DFT results

r2SCAN run on TiSc3N4 in Pm-3m, #221 finished: smallest eigenvalue of the plasma frequency tensor = 4.42 eV, ratio of the second-largest to the largest principal plasma energy = 1, solar absorptance of a flat surface = 61 %, luminous transmittance in daylight (10 nm film) = 79 %, LSPR quality factor −ε′/ε″ (λ = 633 nm) = 0.00, reflectivity R(λ = 633 nm) = 13 %
r2SCAN run on Cr3Si-type PtV3, wavelength: 633, thickness: 10 finished: smallest eigenvalue of the plasma frequency tensor = 2.36 eV, ratio of the second-largest to the largest principal plasma energy = 0.95, reflectivity R(λ = 633 nm) = 69 %, LSPR quality factor −ε′/ε″ (λ = 633 nm) = 0.26, lightness L* = 86, CIELAB a* = 0.00
r2SCAN run on YCa2S3 in P-3m1, #164 finished: smallest eigenvalue of the plasma frequency tensor = 1.59 eV, ratio of the second-largest to the largest principal plasma energy = 1, solar absorptance of a flat surface = 58 %, luminous transmittance in daylight (10 nm film) = 93 %, LSPR quality factor −ε′/ε″ (λ = 633 nm) = 0.20, reflectivity R(λ = 633 nm) = 18 %
PBEsol run on ZnPr2Ge4 in Pnma, #62, wavelength: 633, thickness: 10 finished: smallest eigenvalue of the plasma frequency tensor = 2.39 eV, ratio of the second-largest to the largest principal plasma energy = 0.98, reflectivity R(λ = 633 nm) = 60 %, LSPR quality factor −ε′/ε″ (λ = 633 nm) = 0.14, lightness L* = 80, CIELAB a* = 0.00
r2SCAN run on SrBa2C6F5 in P-6m2, #187 finished: smallest eigenvalue of the plasma frequency tensor = 0.09 eV, ratio of the second-largest to the largest principal plasma energy = 1, solar absorptance of a flat surface = 54 %, luminous transmittance in daylight (10 nm film) = 98 %, LSPR quality factor −ε′/ε″ (λ = 633 nm) = 0.00, reflectivity R(λ = 633 nm) = 57 %
r2SCAN run on Y3N2S in P-3m1, #164 finished: smallest eigenvalue of the plasma frequency tensor = 2.07 eV, ratio of the second-largest to the largest principal plasma energy = 1, solar absorptance of a flat surface = 55 %, luminous transmittance in daylight (200 nm film) = 11 %, LSPR quality factor −ε′/ε″ (λ = 555 nm) = 0.00, reflectivity R(λ = 555 nm) = 10 %
r2SCAN run on Ga10MgLiO16 in C2221, #20, wavelength: 633, thickness: 10 finished: smallest eigenvalue of the plasma frequency tensor = 2.54 eV, ratio of the second-largest to the largest principal plasma energy = 0.94, width of the transparency window above the lowest plasmon = 4.28 eV, reflectivity R(λ = 633 nm) = 2 %, LSPR quality factor −ε′/ε″ (λ = 633 nm) = 0.00, lightness L* = 23
r2SCAN run on W13Ti3La8O51 in P3m1, #156, wavelength: 633, thickness: 10 finished: smallest eigenvalue of the plasma frequency tensor = 0.03 eV, ratio of the second-largest to the largest principal plasma energy = 1, width of the transparency window above the lowest plasmon = 1.85 eV, reflectivity R(λ = 633 nm) = 46 %, LSPR quality factor −ε′/ε″ (λ = 633 nm) = 1.02, lightness L* = 33